Calculated properties

## VTiCa2O6 (C2/m)
r²SCAN+U results
shortest V–O bond length: 1.86 Å
shortest Ti–O bond length: 1.94 Å
shortest Ca–O bond length: 2.34 Å

## F-43m NbRuSb(100) on R-3m CuRhO2(01-12)
r²SCAN+rVV10 results
work of separation (WoS): 2.32 J/m²
minimum atom–atom distance between film and substrate: 2.15 Å
interface dipole: -0.52 eV